Simulation summary

DFT-r2SCAN run on MoNa2O3 in C2/m finished: total magnetization per formula unit = 0.00 Bohr magnetons
r2SCAN+D4 run on cubic lanthanum dihydride finished: magnetic moment per formula unit = 0.00 μB
WC run on Ni2MgO3 in P-3m1 (remark: other calculations of this phase find no net moment) finished: total spin moment per formula unit = 4.00 μB
DFT-PBE run on VW2N3 in P-6 (remark: doubtful: the smearing may have much effect on the result) finished: net moment per formula unit = 0.00 μB
DFT-r2SCAN run on Cu3BiS4 in I-42m finished: net moment per formula unit = 0.00 μB
DFT-r2SCAN run on BeRe6B2 in P6222 finished: total magnetic moment per formula unit = 0.00 μB
r2SCAN+SOC run on AlCuCoIr in F-43m (remark: another spin order may be lower) finished: total magnetic moment = 1.46 μB/formula unit
rev-vdW-DF2 run on InTeI in Cmc21 finished: net magnetic moment = 0.00 μB per formula unit
DFT-r2SCAN run on TiBaN2 in P4/nmm finished: magnetic moment per formula unit = 0.00 μB
MS-B86bl run on Pd6IrCr in P4/mmm (remark: doubtful; another spin order may be lower) finished: net moment = 2.04 μB/formula unit
DFT-r2SCAN run on Al5Nb in P6322 finished: total magnetic moment = 0.00 μB/formula unit
r2SCAN+U run on NpCaCsCl6 in P-31c finished: magnetic moment = 4.00 μB per formula unit